Computed values

TiB<sub>2</sub>(10-11) [P6/mmm]/CaMgC<sub>2</sub>O<sub>6</sub>(21-34) [R-3] | r2SCAN+rVV10 | minimum distance across the interface d<sub>min</sub> 1.53 Å | interfacial dipole energy 1.12 eV
TbVO<sub>4</sub>(110) [I4<sub>1</sub>/amd]/SiO<sub>2</sub>(001) [I-42d] | r2SCAN+rVV10 | minimum distance across the interface d<sub>min</sub> 1.64 Å
TaNi<sub>3</sub>(100) [Pmmn]/AlSb(111)B [F-43m], fit 3 | r2SCAN+rVV10 | minimum distance across the interface d<sub>min</sub> 2.32 Å | interfacial dipole energy -0.0734 eV
AlInP<sub>2</sub>(001) [P-4m2] [zincblende (100)]/MgGeP<sub>2</sub>(001) [I-42d], fit 2 | r2SCAN+rVV10 | closest atomic contact across the interface 2.34 Å